Simulation summary

Y4ZnSe3 in Pm-3m was studied in r2SCAN meta-GGA, where its imaginary part of the dielectric constant due to interband transitions at 3 eV equals 5.9 and its imaginary part of the dielectric constant due to interband transitions at 5 eV equals 6.8.